Computed values

At the PBE+D3(BJ) level, monoclinic MoReSe4 (P21/m) shows a cell volume (Z = 2) of 240.6 Å³ and a volume per atom of 20.05 Å³.
At the DFT-PBEsol level, tetragonal KZn2AlS4 (I-42m) shows a cell volume V (16 atoms) of 349.2 Å³.
At the r2SCANh level, hexagonal GdCr7N16 (P-6m2) shows a cell volume V of 223.7 Å³ and a number of atoms in the cell of 24.
At the DFT-PBEsol level, orthorhombic Fe5CoPd2Pt2 (Pmm2) shows a unit cell volume of 128.6 Å³, a number of formula units Z of 1 and a volume per atom of 12.86 Å³.
According to DFT-PBE, monoclinic TaNbV2O10 (Pm) has a unit cell volume of 225.6 Å³, a number of formula units Z of 1 and a volume per atom of 16.11 Å³.
At the DFT-r2SCAN level, triclinic Sc11Ga20CrO48 (P1) shows a cell volume V of 855.2 Å³ and a number of formula units Z of 1.
According to r2SCAN0, tetragonal NaBF4 (I41/a) has a conventional cell volume of 252.2 Å³, a number of formula units Z of 4 and a volume per atom of 10.51 Å³.
According to r2SCAN+U, tetragonal BiFeO3 has a unit cell volume of 66.30 Å³ and a number of formula units Z of 1.
At the DFT-r2SCAN level, orthorhombic Co3RhSi2 (Pmn21) shows a volume of the unit cell of 270.5 Å³ and a number of atoms in the cell of 24.
According to DFT-r2SCAN, rhombohedral Zr3C (R-3m) has a conventional cell volume (hexagonal axes) of 226.6 Å³ and a number of formula units Z of 3.
According to DFT-PBE, FeB-type HfSi has a unit-cell volume (8 atoms) of 137.0 Å³.
At the SevenNet-l3i5 (machine-learned potential) level, orthorhombic ScHfB4 (Immm) shows a volume of the unit cell (Z = 2) of 118.7 Å³ and a volume per atom of 9.893 Å³.
At the optB88-vdW level, Heusler Cu2NiSn shows a volume of the conventional unit cell of 224.3 Å³ and a number of atoms in the cell of 16.
At the DFT-PBEsol level, cubic perovskite RbPbCl3 shows a volume of the unit cell of 175.8 Å³, a number of formula units Z of 1 and a volume per atom of 35.16 Å³.
At the rSCAN level, Mg2LiGe (F-43m) shows a cell volume of 299.4 Å³ and a number of atoms in the cell of 16.
According to DFT-PBEsol, tetragonal CdZn2S2Se (I-4m2) has a unit cell volume (12 atoms) of 264.6 Å³.